Simulation summary

formula; space group; system; lab value; functional; remark; result
NbTiB2; Amm2; -; -; r2SCAN+rVV10; -; "theoretical density 6.16 g/cm^3; decomposition energy (negative if stable) -1 meV/atom; cohesive energy per atom 6.97 eV per atom; DOS(EF) 0.40 per eV per atom"
Ba3TeO6; Fm-3m; -; -; HSE; -; computed band gap 5.35 eV
R-3m PtTe(0001) on R-3m YOF(0001); -; -; -; r2SCAN+rVV10; this method failed a lab check: work of separation; work of interfacial separation 0.41 J/m²
SnYF7; P2_1/c; Mg incorporated on the Y sublattice (Mg_Y); -; r2SCAN with HSE06 band edges; further charges may be stable; "zero-phonon line (ZPL) for electron capture at q = 0 4.27 eV; relaxation energy for electron capture in charge state 0 2.39 eV; mean phonon energy ħω for electron capture at q = 0 42 meV; Huang–Rhys factor S (lower bound, electron capture, q = 0) 56.6; classical barrier for nonradiative electron capture in the 0 charge state 0.37 eV; luminescence band maximum for radiative capture of an electron by the defect with charge 0 1.87 eV"
Bi3Ru3O11; Pn-3; -; -; r²SCAN; -; DOS(EF) (with SOC) 0.22 per eV per atom
CdF2; P42/mnm; (110) surface, 7.2 Å film; CdF2 (fluorite, Fm-3m): surface electron affinity 4 eV (single crystal, photoemission yield); BEEF-vdW; -; surface electron affinity 5.61 eV
Li2AgLaI6; R3; -; -; r2SCAN+rVV10; -; occupied I 5p band centre relative to the VBM -1.68 eV
calcium disilicide–cadmium sulfide (0001) interface; -; -; -; r²SCAN; -; interfacial energy per unit area (γ_int) -1.94 J/m²
CoZn2Rb3F9; P-3m1; -; -; r2SCAN+U; -; "n-type DOS effective mass 25 m_e; CB effective density of states at 300 K 3.2e+21 per cm³; energy separation to the next conduction band of the same spin 0.24 eV; valence band DOS mass 26 m_e; hole effective density of states (Nv) at 300 K 3.2e+21 per cm³; spacing between the uppermost valence band and the next one of like spin 0.00 eV"
BaCoAl6; P4/mmm; -; -; r²SCAN; -; "L* 78; redness (a*) 1; CIE 1976 b* coordinate -2; CIE 1976 a,b chroma 2"
AlS2H; Pm; -; -; r2SCAN+rVV10; -; V/N 19.4 Å^3/atom
NiNb2Si2; C2/m; (31-1) surface plane; -; the study of adsorption in HSE06 (starting from r2SCAN's structures); -; Ead of O using HSE06 -2.575 eV